Computed values

TlPb2O2Br3 (C2/m) / r²SCAN+rVV10 / unit cell volume: 397.1 Å³ / number of atoms in the cell: 16 / volume per atom: 24.82 Å³
tetragonal Ag4FeSc5 (P4/mmm, No. 123) / GGA-PBEsol / unit cell volume (Z = 1): 182.7 Å³
rhombohedral SnPbAg2Cl6 (R3, No. 146) / LDA / unit cell volume (hexagonal axes): 748.9 Å³ / number of formula units Z: 3
monoclinic Cr6V (C2/m, No. 12) / MACE-MPA-0 (machine-learned potential) / unit cell volume: 167.9 Å³ / number of atoms in the cell: 14 / volume per atom: 11.99 Å³
Nb2CAs MAX phase (P63/mmc) / GGA-PBE / unit cell volume: 115.5 Å³ / number of formula units Z: 2
orthorhombic ZnHg2SSe2 (Cmc2_1, No. 36) / GGA-PBEsol / unit cell volume: 608.0 Å³ / number of formula units Z: 4
15R-ZnS (R3m, No. 160) / GGA-PBE / unit cell volume (hexagonal axes, Z = 15): 604.4 Å³
orthorhombic W2O11P2 (Pnma, No. 62) / r²SCAN / unit cell volume: 794.4 Å³ / number of formula units Z: 4
Rb2KYF6 (P21/c) / r²SCAN / unit cell volume: 394.8 Å³ / number of atoms in the cell: 20 / volume per atom: 19.74 Å³
tetragonal Hf5Se4 (I4/m, No. 87) / GGA-PBEsol / unit cell volume: 369.2 Å³ / number of formula units Z: 2
cubic Ir3Nb (Pm-3m, No. 221) / HISS / unit cell volume (4 atoms): 57.86 Å³
trigonal AlBaSiH (P3m1, No. 156) / r²SCAN+rVV10 / unit cell volume: 84.59 Å³ / number of formula units Z: 1
cubic AgPd2Cd (Fm-3m, No. 225) / HSE / unit cell volume: 266.5 Å³ / number of formula units Z: 4
monoclinic ZrYAs4 (P2_1/m, No. 11) / r²SCAN / unit cell volume: 245.5 Å³ / number of atoms in the cell: 12
Li2TiMoO6 (P4/mmm) / CHGNet 0.3.0 (machine-learned potential) / unit cell volume (Z = 1): 116.7 Å³
trigonal Rh2RuGe2 (P-3m1, No. 164) / r²SCAN / unit cell volume: 74.90 Å³ / number of atoms in the cell: 5
orthorhombic Al4WTi (F222, No. 22) / EAM (force field) / unit cell volume: 409.3 Å³ / number of atoms in the cell: 24
hexagonal ZrN (P6_3/mmc, No. 194) / GGA-PBE / unit cell volume: 48.50 Å³ / number of atoms in the cell: 4
tetragonal AlBAs2 (P-4m2, No. 115) / MACE-MPA-0 (machine-learned potential) / unit cell volume: 74.21 Å³ / number of formula units Z: 1
rhombohedral AlGa2LuO6 (R3, No. 146) / revTPSS / unit cell volume (hexagonal axes, 30 atoms): 306.3 Å³
cubic ZnNi6La12 (Im-3, No. 204) / r²SCAN / unit cell volume (Z = 2): 1048 Å³ / volume per atom: 27.57 Å³
cubic Sn5Ni4Ge3 (P-43m, No. 215) / PET-OMat-S (machine-learned potential) / unit cell volume: 226.9 Å³ / number of formula units Z: 1
hexagonal Zr4P3Te (P-6m2, No. 187) / r²SCAN / unit cell volume (Z = 1): 160.6 Å³
tetragonal ordered Nb4Al0.5Ga0.5Ge (P422, No. 89) / vdW-DF2 / unit cell volume: 218.5 Å³ / number of atoms in the cell: 12